Computed values

Ag2Cu2F7 (C2/m) was studied in r2SCAN+U, where its states at the Fermi level equals 0.19 per eV per atom.
monoclinic IrSiTe (P21/c) was studied in HSEsol, where its calculated least direct gap equals 1.86 eV, its calculated band gap with spin-orbit coupling equals 1.62 eV, its density equals 10.29 g/cm³ and its energy above competing phases equals -61 meV/atom.
amorphous aluminum silicon oxynitride (Si/(Al+Si) = 0.39, N/(N+O) = 0.14) was studied in HSE (remark: a learned potential made the glass), where its calculated gap with tail states equals 4.559 eV.
tetragonal Ba2MgCu3As4 (P-4m2) was studied in r²SCAN, where its calculated band gap equals 0.00 eV.
triclinic Rb2PuBr4F2 (P-1) was studied in r2SCAN+U, where its site moments (Pu) equals 3.49 μB.
rhombohedral BaMnF6 (R-3) was studied in r2SCAN+U, where its energy above hull equals 50 meV/atom and its density equals 4.33 g/cm³. Measurements on BaMnF6 (BaGeF6 type, R-3m) find a density of 4.58 g/cm³ (X-ray density).
Sc2S3 (P-1) was studied in r²SCAN, where its electrons per atom (filled shells, Sc 3d) equals 1.6, its electrons per atom (filled shells, S 3p) equals 4.8 and its band centre from the valence band top (filled shells, S 3p) equals -2.22 eV.
orthorhombic Rb2PdF3Cl (Amm2) (lattice fixed to that of K2PdF3Cl) was studied in GGA-PBEsol, where its lowest optical phonon at the zone centre (negative if imaginary) equals 83.39 cm⁻¹, its mean electronic relative permittivity equals 2.789 and its long-wavelength refractive index (mean over directions) equals 1.670.